Calculations on W$_{6}$Si$_{3}$C$_{2}$N (No. 3) with r2SCAN yield an average nearest-neighbor distance around N (CN = 6) of 2.186 Å and an average nearest-neighbor distance around C (CN = 6) of 2.182 Å.